Within mBEEF, a (101) slab of MnIr2Al3 (space group P4/mmm) (11.2 Å slab) is found to have a magnetization M of 0.5 μB per atom.